Computed values

According to HSE06, of the electrons alone, at long wavelengths, ordered Zr₀.₂₅Ti₀.₇₅O₂ in C222, no. 21 has a n_max − n_min of 0.072 and a n of 2.210.